When RhCo₃Ni₂Ga₆ (space group I4/mmm) (-1.5% biaxial strain in the (110) plane) is calculated with PBEsol+DMFT, the maximum long-time d-shell magnetic moment in the paramagnetic phase is 0.349 μB, the max. instantaneous d moment is 1.409 μB and the quasiparticle mass renormalization is 1.504.